## NbCrIr6 (P-6m2)
DFT-r2SCAN results
antiferromagnetic ordering temperature: 319 K
mean-field estimate of the ordering temperature: 430 K
magnon bandwidth: 251 meV